Calculated properties

crystal & space group & case & theory & remark & result \\
\hline
CuRuTa & No. 107 & - & PBEsol & - & softest optical mode frequency at q = 0 (negative if unstable) 167.0 cm-1; basal-plane resistivity due to electron-phonon scattering at 300 K 25.23 μΩ-cm; ρ$_{ph}$(300 K) along c 22.24 μΩ-cm; electron-phonon coupling strength λ 0.142; conduction-electron mean free path at 300 K 20.78 nm \\
Cd$_{3}$HgSe$_{4}$ & No. 156 & - & PBEsol & - & softest optical mode frequency at q = 0 (negative if unstable) 22.35 cm-1; lattice thermal conductivity at 300 K, averaged over x, y and z 2.265 W/mK; κ$_{ph}$(300 K) perpendicular to the c axis 2.464 W/mK; phonon thermal conductivity along the c-axis at 300 K 1.867 W/mK; isotopically pure lattice thermal conductivity κ$_{pure}$ at 300 K, averaged over x, y and z 2.296 W/mK \\
As$_{2}$BiGa$_{4}$P & No. 82 & - & PBEsol & - & softest optical mode frequency at q = 0 (negative if unstable) 58.40 cm-1 \\
NiPd2Fe & P4/mmm & - & MACE-MPA-0 (machine-learned potential) & - & softest optical mode frequency at q = 0 (negative if unstable) 123.9 cm-1 \\
BBe$_{2}$F$_{2}$FrO$_{3}$ & No. 155 & -2% biaxial strain in the (0001) plane & PBEsol & - & softest optical mode frequency at q = 0 (negative if unstable) 54.86 cm-1; average high-frequency dielectric constant 2.424; directionally averaged long-wavelength refractive index 1.557; Δn (n$_{e}$ − n$_{o}$) -0.060 \\
CdPt$_{2}$Zn & No. 47 & - & PBEsol & - & softest optical mode frequency at q = 0 (negative if unstable) 81.35 cm-1; electron-phonon coupling strength λ 0.148; conduction-electron mean free path at 300 K 34.01 nm \\
Cu$_{2}$Si & No. 225 & - & HISS & - & softest optical mode frequency at q = 0 (negative if unstable) 155.9 cm-1 \\
Y2Co3Al & R-3m & - & r2SCAN & - & softest optical mode frequency at q = 0 (negative if unstable) -35.10 cm-1 \\
monoclinic tungstic oxide & No. 14 & -1% uniaxial strain along [100] & r2SCAN & doubtful: the cell's symmetry or starting geometry may have kept it from a lower structure & softest optical mode frequency at q = 0 (negative if unstable) -29.22 cm-1 \\
HgMgSe$_{2}$ & No. 115 & +1.2% biaxial strain in the (001) plane & WC & - & softest optical mode frequency at q = 0 (negative if unstable) 37.57 cm-1 \\
Bi$_{3}$In$_{4}$Sb & No. 215 & - & PBEsol & - & softest optical mode frequency at q = 0 (negative if unstable) 21.11 cm-1 \\
CuNi$_{4}$Ti & No. 216 & on the lattice of ScNi4Cu & HSE06 & - & softest optical mode frequency at q = 0 (negative if unstable) 82.60 cm-1 \\